Calculated properties

formula	symmetry	case	functional	remark	result
orthorhombic Zn₅Al₃	Cmmm	-	r2SCAN meta-GGA	-	volume-normalized absorption cross section of a small nanosphere in water (400–700 nm) 5.8 μm²/μm³; volume-normalized absorption cross section of a small nanosphere in water (700–1350 nm) 0.47 μm²/μm³
trigonal Hf₃VMn₈	P3m1	-	r2SCAN meta-GGA	-	modulus of the V atomic spin moment with SO coupling 2.05 Bohr magnetons
tetragonal MnFeGa₂	I4/mmm	(213) slab	r2SCAN+rVV10	-	E_surf 1.75 J m-2
a-O₅₇.₁₄Al₂₈.₅₇Mg₁₄.₂₉	-	point defect F_O	HSE06 hybrid DFT	this method failed its lab check; a learned potential made the glass; the carrier often lies away from the defect	standard deviation of the (+1/-1) trap level above E_V among sites 0.07 eV